Simulation summary

SnMoS4, sheet, +3.2% biaxial strain in its plane by GGA-PBEsol -> calculated smallest direct gap 0.385 eV
YAlO3 in R-3c, No. 167 by HSE -> calculated band gap 6.75 eV
Al4SnSb2Se in I-42m, No. 121 by GGA-PBEsol -> elastic constant C13 39.22 GPa, elastic constant C33 75.96 GPa, elastic constant C44 34.12 GPa, Poisson's ratio (Hill average) 0.280, longitudinal speed of sound in a polycrystal 4.637 km/s, transverse speed of sound in a polycrystal 2.564 km/s
BaErFe4O7 in C2, No. 5 by r²SCAN+U -> field gradient Vzz (Ba) -9.34 ×10²¹ V/m², field gradient's asymmetry (Ba) 0.79, quadrupole coupling size (Ba) 53.3 MHz, highest NQR line (Ba) 29.3 MHz
InAl5SbAs5 in P3m1, No. 156 by LAK -> calculated smallest direct gap 1.167 eV
CuRu3O12 in R3c, No. 161 by r²SCAN (remark: may be too low, without LO-TO splitting) -> highest phonon frequency 971 cm-1
ZrWSSe3 in P3m1, No. 156 by rVV10 (remark: without LO-TO splitting) -> top optical phonon 344 cm⁻¹
NaP15 in P-1, No. 2, point defect C_P, 2i, frac. coords. 0.02 0.44 0.34, growth conditions minimizing the defect's E_form by r²SCAN+rVV10 with HSE06 band edges -> formation energy with Fermi level in mid gap 1.86 eV